{"compound": "titanium sulfide Ti₆S₇", "space_group": "Imm2", "method": "r²SCAN+rVV10", "total spin moment [μB/formula unit]": 0.00}
{"compound": "Sr7PbTa16O48", "space_group": "Cm", "method": "r²SCANh", "total spin moment per formula unit [μB]": 0.00}
{"compound": "BaRhBiAs", "space_group": "P4/nmm", "method": "r²SCAN+rVV10", "magnetic moment [μB/formula unit]": 0.49}
{"compound": "BaSr2CdSi2O8", "space_group": "P-3", "method": "hybrid DFT (HSE06)", "net magnetic moment [μB/formula unit]": 0.00}
{"compound": "Na₆Cu₃Ti₂SnO₁₂", "space_group": "C2/m", "method": "r²SCANh", "remark": "the magnetic order is undecided", "magnetic moment [μB per formula unit]": 0.00}
{"compound": "gallium vanadium sulfide GaV₄S₈", "space_group": "F4̄3m", "method": "revPBE+D3", "M_tot per f.u. [μ_B]": 0.99}
{"compound": "Mg₃TeSe₂", "space_group": "Cc", "method": "r²SCAN+rVV10", "magnetic moment [μB per formula unit]": 0.00}
{"compound": "Zr2Ta2CoIrSi4", "space_group": "C222", "method": "DFT (PBEsol)", "remark": "another spin order may be lower", "net moment per formula unit [μB]": 1.01}